DFT-r2SCAN gives RuScTe [#216] a magnetic moment of 0.00 μB/formula unit.